Calculated properties

compound  symmetry  expt.  method  CV,m at 50 K [J/(mol K)]  CV,m at 100 K [J/(mol K)]  CV,m at 200 K [J/(mol K)]  CV,m at 298 K [J/(mol K)]  CV,m at 600 K [J/(mol K)]  CV,m at 1000 K [J/(mol K)]
cesium nickel bromide (CsNiBr3)  No. 194  -  r2SCAN+U+rVV10  65.5  101.0  118.0  121.5  124.0  124.5
Cs2 Pa1 Rb1 Se4  No. 10  -  r2SCAN+rVV10  111.2  165.6  189.6  195.2  198.4  199.2
Hg2 Si1 Te4  No. 82  -  r2SCAN+rVV10  93.1  134.4  159.6  167.3  172.9  173.6
Ba3 S5 Si1  No. 62  -  r2SCAN+rVV10  74.7  137.7  185.4  203.4  218.7  222.3
scandium tantalate (ScTaO4)  No. 14  -  r2SCAN  14.4  42.6  88.2  112.8  138.0  145.2
C1 Co3 Sc1  No. 221  -  r2SCAN  17.5  56.0  90.5  104.5  118.5  122.5
alpha-AgGaO2  R-3m  -  r2SCAN  16.0  35.6  64.0  79.2  93.6  97.6
F5 Sr1 W1  No. 15  -  r2SCAN+U  46.9  91.7  134.4  152.6  168.0  172.2
rock-salt gallium telluride (GaTe)  -  GaTe (C2/m): heat capacity = 11.816 cal/(mol K) (298 K)  r2SCAN  29.0  43.0  48.0  49.0  49.6  49.8
Gd2 Mo2 O7  No. 88  -  r2SCAN+U  37  94  175  217  257  267
O9 Pb3 Ti2 Zr1  No. 8  -  r2SCAN  78  156  258  306  352  366
Al2 Fe1  No. 70  -  r2SCAN  6.0  26.4  53.7  63.9  71.7  73.8
Ag3(AsF6)F6  P-1  -  r2SCAN  98  182  283  331  379  392
cubic Li3Bi  Fm-3m  -  r2SCAN  26.0  50.8  79.6  89.6  97.2  98.8
ZnGeTeO6  P312  -  r2SCAN  21.6  57.6  120.6  160.2  204.3  216.9
ZrCuSiAs-type LaZnAsO  -  -  r2SCAN  28.8  58.8  82.8  91.2  97.2  98.8
B1 Cu1 O2  No. 122  -  r2SCAN  12.0  26.0  46.8  62.8  86.0  94.4
C15b PrMgNi4  -  -  r2SCAN  36.0  92.4  130.8  141.0  147.6  148.8
C4H7ClN2Na2O4S  No. 74  -  r2SCAN+rVV10  59  132  214  271  374  433
PtRu2O6  P-3m1  -  r2SCAN  15.3  51.3  117.9  159.3  204.3  216.9
Mg1 N4 Zr3  No. 139  -  r2SCAN  12.8  52.8  119.2  154.4  186.4  194.4
perovskite sodium magnesium hydride (NaMgH3)  -  -  r2SCAN  11.0  30.0  52.0  69.0  99.5  114.0
CuMn4AlSe8  F-43m  -  r2SCAN  116  234  311  330  344  347
Mg1 O5 Sn2  No. 63  -  r2SCAN  18.4  56.8  116.0  149.6  184.0  193.6